Task: estimate the the study of adsorption in the RPA (on RPBE's orbitals and structures) result for tetragonal Zn2Pt5Hf (001) in No. 139 (sites: 2).
Answer: E_top − E_other for CO (RPA, most favorable other site) 0.75 eV